DFT results

Rb(H2SeO3)(HSeO3) (P212121) by r2SCANh => conventional cell volume (Z = 4) 661.9 Å³, volume per atom 13.79 Å³
intermetallic MnFePd<sub>6</sub> (#123) by PBEsol => conventional cell volume 112.9 Å³, number of atoms in the cell 8, volume per atom 14.12 Å³
intermetallic Ti<sub>2</sub>CuAl (#38) by PET-OMAD-S (machine-learned potential) => conventional cell volume 121.2 Å³, number of formula units Z 2, volume per atom 15.15 Å³
GeSiO<sub>4</sub> (#82) by r2SCAN => conventional cell volume 182.8 Å³, number of formula units Z 2, volume per atom 15.23 Å³
scandium chromium tungsten oxide (Sc<sub>2</sub>CrWO<sub>6</sub>) (#155) by r2SCAN => conventional cell volume (hexagonal axes, Z = 6) 669.0 Å³, volume per atom 11.15 Å³
lanthanum lutetium aluminum oxide (LaLuAl<sub>2</sub>O<sub>6</sub>) (#164) by PBE => conventional cell volume 125.4 Å³, number of formula units Z 1
VTe<sub>4</sub>I (#2) by r2SCAN+D4 => conventional cell volume 383.4 Å³, number of formula units Z 2, volume per atom 31.95 Å³
intermetallic BaZn<sub>3</sub>Al<sub>2</sub> (#5) by r2SCAN => conventional cell volume 491.0 Å³, number of atoms in the cell 24
TaP (P-6m2) by PBE => conventional cell volume (Z = 1) 31.93 Å³
titanium palladium germanide (TiPdGe) (#189) by r2SCAN => conventional cell volume (9 atoms) 139.9 Å³
yttrium aluminum silicide (Y<sub>2</sub>AlSi<sub>2</sub>) (#71) by PBEsol => conventional cell volume 198.3 Å³, number of atoms in the cell 10
Ta2NbW8 (C2/m) by r2SCAN => conventional cell volume (22 atoms) 361.2 Å³
AgNbO3 (Pm-3m) by PET-OMat-S (machine-learned potential) => conventional cell volume 65.09 Å³, number of formula units Z 1
Cu<sub>2</sub>B<sub>2</sub>SeS<sub>3</sub> (#5) by r2SCAN+rVV10 => conventional cell volume (16 atoms) 233.3 Å³, volume per atom 14.58 Å³
Sr2BO3Br (P321) by r2SCAN => conventional cell volume 157.4 Å³, number of formula units Z 1
antiperovskite Sc<sub>3</sub>InC by LDA => conventional cell volume (5 atoms) 88.21 Å³
AgAu<sub>5</sub>TaNbS<sub>8</sub> (#115) by AM05 => conventional cell volume 407.3 Å³, number of formula units Z 1
HfS (I41md) by r2SCAN+SOC => conventional cell volume (8 atoms) 136.6 Å³
La<sub>3</sub>Se<sub>2</sub>SF<sub>3</sub> (#155) by optPBE-vdW => conventional cell volume (hexagonal axes) 573.9 Å³, number of formula units Z 3
intermetallic RuTi<sub>2</sub> (#225) by PBE => conventional cell volume 217.3 Å³, number of formula units Z 4
Bi5Br9F6 (P3) by PBE => conventional cell volume 559.4 Å³, number of atoms in the cell 20, volume per atom 27.97 Å³
U2Au2Bi (I4/mmm) by PBE => conventional cell volume 247.0 Å³, number of atoms in the cell 10, volume per atom 24.70 Å³
Cu<sub>2</sub>Hg<sub>3</sub>S<sub>2</sub>Cl<sub>6</sub> (#2) by r2SCAN+rVV10 => conventional cell volume 329.4 Å³, number of formula units Z 1
LiNO₂ (No. 44) by HSE06 => conventional cell volume 82.96 Å³, number of formula units Z 2
MgCu2GeTe4 (Amm2) by PBEsol => conventional cell volume 449.6 Å³, number of formula units Z 2
NaY2ScAl2Hf2O12 (I-42d) by r2SCAN => conventional cell volume (160 atoms) 1990 Å³
Ga<sub>3</sub>AlPBi<sub>3</sub> (#25) by HSE06 => conventional cell volume 229.6 Å³, number of atoms in the cell 8, volume per atom 28.70 Å³
Se5S4 (P1) by PET-OMAD-S+D3(BJ) (machine-learned potential) => conventional cell volume 191.2 Å³, number of atoms in the cell 9, volume per atom 21.25 Å³
In<sub>2</sub>AsSb (#115) by PBEsol => conventional cell volume (4 atoms) 124.4 Å³
cobalt titanium tantalum oxide (CoTi<sub>3</sub>TaO<sub>10</sub>) (#12) by r2SCAN => conventional cell volume 679.2 Å³, number of formula units Z 4
Na2Mg2Zr8Cd3N4 (P3m1) by r2SCAN => conventional cell volume 368.6 Å³, number of formula units Z 1
titanium aluminum carbide (TiAlC<sub>2</sub>) (#123) by PBEsol => conventional cell volume 39.30 Å³, number of formula units Z 1